Computed values

Sn5Au3Na2 (Cmc2_1) by DFT-r2SCAN -> smallest principal value of the phonon-limited resistivity tensor at room temperature 33.40 μΩ·cm